- Ti2MnIr2NiAl2 [P-4m2], Pt substituting for Ni, 1 in 4: r²SCAN a 4.220 angstrom, lattice parameter c 6.067 angstrom, mean dopant-site bond length (CN = 8) 2.657 angstrom, ΔV_atom/V_atom 1.033 %
- CaWON2 [P1], holes: r²SCAN with spin–orbit coupling (remark: The undoped crystal's own electrons and holes change the coefficient by 10 μV/K or more up to 10¹⁸ per cm³ at 900 K, and the second set's often at heavier doping and lower temperature too. Those values hang on the gap, and on giving electrons and holes the same relaxation time. r2SCAN usually makes a gap too narrow. HSE06 gives these bands a gap of 1.62 eV) 300 K Seebeck coefficient when doped to 1e+18 carriers per cubic centimeter 586 uV/K, 300 K Seebeck coefficient when doped to 1e+19 carriers per cubic centimeter 389 uV/K, 300 K Seebeck coefficient when doped to 1e+20 carriers per cubic centimeter 198 uV/K, 300 K Seebeck coefficient when doped to 1e+21 carriers per cubic centimeter 54 uV/K